Calculated properties

PBEsol predicts that MgZn2S2Se [Imm2] has a unit cell volume (Z = 2) of 255.8 Å³.
r2SCAN predicts that CaYGe3 [Pmmn] has a cell volume of 225.9 Å³, a number of formula units Z of 2 and a volume per atom of 22.59 Å³.
PBE+D3(BJ) predicts that rhombohedral ordered AlSe0.5S0.5 [R3m] has a unit cell volume (hexagonal axes) of 274.9 Å³ and a number of atoms in the cell of 12.
PBE gives tetragonal NiCo5Mg2B2 [P4/mbm] a unit cell volume of 212.8 Å³, a number of atoms in the cell of 20 and a volume per atom of 10.64 Å³.
rev-vdW-DF2 gives trigonal InGaNBi [P3m1] a volume of the conventional unit cell of 92.94 Å³ and a number of atoms in the cell of 4.
HSE06+D3 gives rhombohedral Bi2PbO4 [R-3m] a volume of the unit cell (hexagonal axes, 21 atoms) of 400.1 Å³.
r2SCAN gives ZrMoO4 [I41md] a unit-cell volume (24 atoms) of 291.4 Å³ and a volume per atom of 12.14 Å³.
r2SCAN predicts that rhombohedral AlZnCoBa [R3m] has a volume of the conventional unit cell (hexagonal axes, 12 atoms) of 273.4 Å³ and a volume per atom of 22.78 Å³.
r2SCAN+D3(BJ) predicts that triclinic C17Fe5PtO16 [P-1] has a unit-cell volume (Z = 2) of 1116 Å³.
r2SCAN predicts that tetragonal Al2GaMnAs4 [I-42m] has a volume of the conventional unit cell of 369.1 Å³ and a number of atoms in the cell of 16.
r2SCAN predicts that monoclinic diterbium trioxide [C2/m] has a unit cell volume of 419.1 Å³ and a number of formula units Z of 6.
HSEsol predicts that layered lithium cobalt dioxide [R-3m] has a volume of the conventional unit cell (hexagonal axes, 12 atoms) of 92.40 Å³ and a volume per atom of 7.700 Å³.